| compound | symmetry | case | theory | result | measured |
|---|---|---|---|---|---|
| Ta3Ni | Pm-3n | - | PBE | density 15.09 g/cm³; energy above competing phases 100 meV/atom; cohesive energy 7.37 eV/atom; states at Fermi level 0.86 per eV per atom | - |
| cubic LuRh3H | Pm-3m, #221 | - | r²SCAN | density 12.44 g/cm³; cohesive energy 5.17 eV/atom; states at Fermi level 0.65 per eV per atom | - |
| orthorhombic Cs2HfSe2S | Cmcm, #63 | - | r²SCAN | density 4.79 g/cm³; cohesive energy 4.27 eV/atom | - |
| orthorhombic NaFe2OF5 | Imm2, #44 | - | r2SCAN+U | density 3.60 g/cm³; energy above competing phases 58 meV/atom | - |
| full-Heusler Ba2HgPb | - | - | r²SCAN | density 7.40 g/cm³; energy above competing phases -45 meV/atom; cohesive energy 2.58 eV/atom | - |
| KTlGa2O4 | R-3 | - | r²SCAN | density 6.00 g/cm³; energy above competing phases 10 meV/atom; cohesive energy 4.30 eV/atom | - |
| SrAlSi | P-6m2 | - | r²SCAN | density 3.18 g/cm³; energy above competing phases -35 meV/atom; cohesive energy 3.82 eV/atom; states at Fermi level 0.38 per eV per atom | - |
| orthorhombic KY2CuSe4 | Cmcm, #63 | - | r²SCAN | density 4.83 g/cm³; energy above competing phases -14 meV/atom; cohesive energy 4.66 eV/atom | - |
| zavaritskite (BiOF) | P4/nmm | - | r2SCAN+rVV10 | density 9.45 g/cm³; energy above competing phases -33 meV/atom; cohesive energy 4.11 eV/atom | density = 9.21 g/cm³ (zavaritskite, from X-ray cell) |
| Hg3ZrTe2Br6 | P21/c | - | r2SCAN+rVV10 | density 6.00 g/cm³; energy above competing phases -19 meV/atom; cohesive energy 2.76 eV/atom | - |
| high-temperature tetragonal lanthanum copper oxide | - | - | r2SCAN+rVV10 | density 7.21 g/cm³; energy above competing phases 19 meV/atom; cohesive energy 6.32 eV/atom | La2CuO4 (Cmce): density = 7.03 g/cm³ (single crystal, annealed in N2) |
| orthorhombic In2AlAs3 | Imm2, #44 | - | PBEsol | density 5.069 g/cm³; mean distance to the nearest neighbour 2.517 Å; lattice constant a 4.206 Å; lattice constant b 12.61 Å; lattice constant c 5.947 Å; mean distance from the As site to its 4 nearest neighbours 2.577 Å | - |
| orthorhombic MgZnS2 | Pmc2_1, #26 | - | r²SCAN | density 3.02 g/cm³; energy above competing phases 26 meV/atom; cohesive energy 3.58 eV/atom | - |
| trigonal KLi2CuMo2O8 | P-3, #147 | - | r²SCAN | density 4.02 g/cm³; energy above competing phases 52 meV/atom; cohesive energy 5.04 eV/atom | - |
| monoclinic barium diselenide | C2/c, #15 | - | PBE | density 4.82 g/cm³; energy above competing phases -16 meV/atom; cohesive energy 3.79 eV/atom | density = 4.94 g/cm³ (ThC2 type, X-ray diffraction) |
| LaPd2Bi2 | P4/nmm | - | r²SCAN | density 10.26 g/cm³; energy above competing phases 73 meV/atom; cohesive energy 4.05 eV/atom; states at Fermi level 0.44 per eV per atom | - |
| CuHg2AsSe4 | Cm | - | r²SCAN | density 6.64 g/cm³; energy above competing phases 24 meV/atom; cohesive energy 2.42 eV/atom | - |
| orthorhombic KAgO2 | Cmcm, #63 | - | r²SCAN | density 3.98 g/cm³; energy above competing phases 8 meV/atom; cohesive energy 3.13 eV/atom | - |
| Os2TiSi | Fm-3m | - | PBE | density 13.77 g/cm³; energy above competing phases -19 meV/atom; cohesive energy 7.27 eV/atom; states at Fermi level 0.04 per eV per atom | - |
| rhombohedral Bi2FeAlO6 | R3, #146 | - | PBE | density 8.07 g/cm³; energy above competing phases 72 meV/atom; cohesive energy 4.81 eV/atom | - |
| tetragonal Pt3Au5 | P4mm, #99 | - | PBE | density 19.17 g/cm³; mean distance to the nearest neighbour 2.846 Å; lattice constant a 2.861 Å; lattice constant c 16.61 Å; mean distance from the Pt site to its first shell of neighbours 2.917 Å | - |
| L12 Fe3Ge | - | - | PBE | density 8.29 g/cm³; energy above competing phases 5 meV/atom; cohesive energy 4.71 eV/atom; states at Fermi level 0.71 per eV per atom | - |
| orthorhombic HgBrCl | Pnma, #62 | - | r2SCAN+rVV10 | density 6.06 g/cm³; energy above competing phases 9 meV/atom; cohesive energy 1.86 eV/atom | HgBrCl (phase not stated): density = 5.72 g/cm³ |
| perovskite-type ScRh3B | - | - | r²SCAN | density 8.84 g/cm³; energy above competing phases -30 meV/atom; cohesive energy 6.11 eV/atom; states at Fermi level 0.68 per eV per atom | - |
| tetragonal ZrGeSb | P4/nmm, #129 | - | r²SCAN | density 7.46 g/cm³; cohesive energy 4.69 eV/atom; states at Fermi level 0.318 per eV per atom | - |
| orthorhombic TaVNi2B6 | Amm2, #38 | - | r²SCAN | density 7.82 g/cm³; cohesive energy 6.25 eV/atom; states at Fermi level 0.26 per eV per atom | - |
| monoclinic AgVF7 | C2, #5 | - | r2SCAN+U | density 3.70 g/cm³; energy above competing phases 8 meV/atom | - |
| cubic MgRu2Ga | Fm-3m, #225 | - | PBE | density 8.52 g/cm³; energy above competing phases 145 meV/atom; cohesive energy 4.46 eV/atom; states at Fermi level 1.22 per eV per atom | - |
| Pb5PtS4 | R-3m | no spin | r²SCAN | density 8.75 g/cm³; cohesive energy 3.67 eV/atom; states at Fermi level 0.111 per eV per atom | - |
| hexagonal SrZn2 | P6/mmm, #191 | - | r²SCAN | density 4.84 g/cm³; cohesive energy 1.83 eV/atom; states at Fermi level 0.70 per eV per atom | - |
| rhombohedral lutetium oxide chloride | R-3m, #166 | - | r2SCAN+rVV10 | density 6.88 g/cm³; energy above competing phases -110 meV/atom; cohesive energy 6.33 eV/atom | - |
| monoclinic B9O13Cl | C2, #5 | - | r2SCAN+rVV10 | density 2.45 g/cm³; energy above competing phases 10 meV/atom; cohesive energy 6.62 eV/atom | - |